Simulation summary

first-order quasi-harmonic phonons in HSE06 (with r2SCAN's k-mesh correction) gives HfMgO₃ [No. 148] a coefficient of linear thermal expansion α_L at 300 K, averaged over directions (HSE06 hybrid functional) of 8.1 ppm/°C, an average linear CTE (300–1000 K, HSE06) of 9.63 ppm/°C, a thermodynamic Grüneisen parameter at 300 K calculated with the HSE06 hybrid functional of 1.34, a HSE06-calculated thermal pressure slope α_V·K_T at 300 K of 3.69 MPa/K, a HSE06 bulk modulus (Reuss average) at 300 K of 150.1 GPa and an isobaric molar heat capacity at 300 K using the HSE06 hybrid functional of 96.5 J/(mol K). first-order quasi-harmonic phonons in HSE06 (with r2SCAN's k-mesh correction) gives coesite (SiO2) [C2/c] a coefficient of linear thermal expansion α_L at 300 K, averaged over directions (HSE06 hybrid functional) of 0.1 ppm/°C, an average linear CTE (300–1000 K, HSE06) of 1.4 ppm/°C, a thermodynamic Grüneisen parameter at 300 K calculated with the HSE06 hybrid functional of 0.010, a HSE06-calculated thermal pressure slope α_V·K_T at 300 K of 0.02 MPa/K, a HSE06 bulk modulus (Reuss average) at 300 K of 107.7 GPa and an isobaric molar heat capacity at 300 K using the HSE06 hybrid functional of 44.1 J/(mol K). When SiO2 (C2/c) is measured, the Grüneisen parameter is 0.41 (coesite), the bulk modulus is 96 GPa (coesite, single crystal, 298 K, isothermal, diamond-anvil single-crystal XRD) and the heat capacity is 43.51 J/(mol K) (coesite, 298 K). When SiO2 (amorphous, fused quartz fiber) is measured, the linear thermal expansion coefficient is 0.5 10⁻⁶/K.